Calculations on Ca2ZrRh4As3 [P-4m2] with r²SCAN yield an interband contribution to ε2 at 0.5 eV of 49, an interband contribution to ε2 at 0.75 eV of 31, an interband contribution to ε2 at 1 eV of 21, an interband contribution to ε2 at 1.25 eV of 20, an interband contribution to ε2 at 1.5 eV of 13 and an interband contribution to ε2 at 2 eV of 18.
Calculations on hexagonal MnNiAs [P-62m, hexagonal] with r²SCAN yield a F_vib including zero-point energy at 50 K of 31 meV per atom, a F_vib including zero-point energy at 100 K of 27 meV per atom, a F_vib including zero-point energy at 200 K of 9 meV per atom, a F_vib including zero-point energy at 298 K of -20 meV per atom, a F_vib including zero-point energy at 600 K of -153 meV per atom and a F_vib including zero-point energy at 1000 K of -388 meV per atom.
Calculations on tetragonal RbTl2Cu2F7 [I4/mmm, tetragonal] with r²SCAN yield an atomic volume of 15 Å^3/atom.
Calculations on tetragonal Sc3RuRh2 [P4/mmm, tetragonal] with r²SCAN yield a volume-normalised absorption cross-section of a small spherical particle in water over 400–700 nm of 19 μm²/μm³ and a volume-normalised absorption cross-section of a small spherical particle in water over 700–1350 nm of 5.9 μm²/μm³.
Calculations on trigonal tristrontium diphosphide [P-3m1, trigonal] with HSE yield a theoretical electronic band gap of 1.4 eV.
With r²SCAN+rVV10, we obtain for hexagonal BaBr2 [P-62m] a number of 5p electrons per barium atom in filled states of 6.0, an occupied Ba 5p band center relative to the valence band maximum of -11.21 eV, a number of 4p electrons per bromine atom in filled states of 5.8 and an occupied Br 4p band center relative to the valence band maximum of -1.15 eV.
With MACE-MPA-0 (machine-learned potential), we obtain for orthorhombic ZnSbP [I2_12_12_1, orthorhombic] (keeping the ZnAsP lattice) a lowest optical-branch frequency at the BZ center (negative for an imaginary mode) of 43.59 cm⁻¹.
With GGA-PBEsol, we obtain for orthorhombic FePd2 [Pnma, orthorhombic] an atomic volume of 14 Å^3/atom.
With r²SCAN, we obtain for rhombohedral Cd2Zn2SSe3 [R3m, rhombohedral] a theoretical electronic band gap of 1.1 eV.
Calculations on Ba2Ta6O15(SeO3)2 [C2/m] with r²SCAN yield an energy above the convex hull of 0.0 meV per atom, a cohesion energy of 6.55 eV atom⁻¹, a theoretical density of 6.85 g/cc and a DFT+SOC formation energy of -2.787 eV atom⁻¹.
With r²SCAN, we obtain for tetragonal Zr5AlSn2 [I4/mcm, tetragonal] a theoretical density of 6.85 g/cc, an E_compound − E_competing phases of -20 meV per atom, a cohesion energy of 5.41 eV atom⁻¹ and a total DOS at the Fermi energy of 0.83 per eV per atom.
Calculations on tetragonal Ga2CS [I-42d, tetragonal] (keeping the Al2CS lattice) with r²SCAN yield a θD from elastic constants of 516.1 K.
Calculations on CaTaWO6 [P42nm] with r²SCAN+U yield a mean W spin moment together with the spin it induces in its surroundings of 1 Bohr magnetons.
With r²SCAN+rVV10 with HSE06 band edges, we obtain for tetragonal ZrO2(001) covered by cubic SrTiO3(100) a VBO (SrTiO3 relative to ZrO2) of 1.08 eV and a CBO (SrTiO3 relative to ZrO2) of -1.27 eV.
With r²SCAN, we obtain for orthorhombic NbRuSi [Pnma, orthorhombic] a DOS near EF (about ±0.4 eV) of 0.624 states/eV per atom.
With r²SCAN+rVV10 with HSE06 band edges, we obtain for ML α-In2Se3 (tetrahedral In down)/graphite (remark: this method failed a lab check: a barrier's change between two contacts, against spectra) an Ec − EF at the interface of 0.523 eV and an EF − Ev at the interface of 1.01 eV.